Task: estimate the PET-OMat-S (machine-learned potential) result for Zn2SSe (P3m1).
Answer: volume of the conventional unit cell 262.8 Å³ and number of atoms in the cell 12

Task: estimate the r2SCAN meta-GGA result for Ba2Fe13O22 (Cmce).
Answer: unit cell volume 1645 Å³, number of atoms in the cell 148 and volume per atom 11.11 Å³